r2SCAN predicts that InNi<sub>6</sub>As [#123] has a field gradient Vzz (In) of 1.61 ×10²¹ V/m², a field gradient's asymmetry (In) of 0.00, a quadrupole coupling size (In) of 30.1 MHz, a highest NQR line (In) of 5.02 MHz, a field gradient Vzz (As) of -1.58 ×10²¹ V/m² and a field gradient's asymmetry (As) of 0.00. HSE06 predicts that TlK<sub>2</sub>PO<sub>4</sub> [#44] (-1.5% (001) biaxial strain) has a lattice constant a of 5.629 Å, a lattice constant b of 8.062 Å, a lattice constant c of 6.117 Å, a density of 4.517 g/cm³, a mean distance to the nearest neighbour of 1.930 Å and a shortest distance from O to its first shell of neighbours of 1.535 Å. r2SCAN+rVV10 gives Mn<sub>Mo</sub> in Mo<sub>3</sub>RbS<sub>3</sub> [#176] (8.33% Mn doping) (remark: doubtful: the moment doesn't fit the electron count, so bands are partly filled on this k-mesh) a net spin moment of the cell of 1.667 μB and a largest spin moment on one atom of 2.586 μB. PBEsol gives ordered Sn<sub>0.75</sub>Ge<sub>0.25</sub>O<sub>2</sub> [#115] (+2% (110) biaxial strain) an energy relative to the unstrained cell of 5.975 meV/atom and a mean in-plane stress, positive in tension of 3.669 GPa.